According to PET-OMAD-S (machine-learned potential), LuCuSnS3 [P21/m, monoclinic] has a unit-cell volume (Z = 2) of 237.9 Å³.
According to DFT-PBE, Zr2MoN3 [Immm, orthorhombic] has a unit-cell volume (12 atoms) of 137.8 Å³ and a volume per atom of 11.48 Å³.
According to HSEsol, BaZn2P2 [Fmmm, orthorhombic] has a unit-cell volume of 398.4 Å³, a number of atoms in the cell of 20 and a volume per atom of 19.92 Å³.
At the DFT-PBEsol level, MgBe2Se3 [Cc, monoclinic] shows a unit-cell volume of 471.2 Å³, a number of formula units Z of 4 and a volume per atom of 19.63 Å³.
According to hybrid DFT (HSE06), KCaSbCl6 [P312, trigonal] has a unit-cell volume (Z = 1) of 294.5 Å³ and a volume per atom of 32.72 Å³.
According to DFT-PBEsol, Ca6Se4S [C2] has a unit-cell volume (Z = 2) of 583.5 Å³ and a volume per atom of 26.52 Å³.
According to r²SCAN+rVV10, Li5MgSbSe2 [Imm2, orthorhombic] has a unit-cell volume of 363.2 Å³ and a number of formula units Z of 2.
According to PET-OMat-S (machine-learned potential), Ti3Hf2W3Si8 [Pmm2, orthorhombic] has a unit-cell volume (Z = 1) of 251.2 Å³.